Calculated properties

r2SCAN meta-GGA predicts that cubic HfNiRuAl (No. 216) has a states at Fermi level with spin-orbit coupling of 0.57 per eV per atom and a cohesive energy with spin-orbit coupling of 5.76 eV/atom.
r2SCAN+rVV10 gives NdBiI6 (C2) a nearest neighbours (Bi–I) of 3.08 Å and a nearest neighbours (Nd–I) of 3.12 Å.
r2SCAN+rVV10 shifted to the HSE06 gap gives Mg2Cd2TeSe3 (C2) a calculated onset above band gap of 0.06 eV, an onset of direct absorption at 10 per μm of 3.65 eV, a direct absorption at 589 nm of 0.00 per μm and an efficiency of an ideal solar cell 0.5 μm thick by direct absorption of 13.2 %.
DFT (PBEsol) predicts that trigonal Mn2FeC6As6 (No. 162) has a lowest optical phonon at the zone centre (negative if imaginary) of 18.60 cm⁻¹.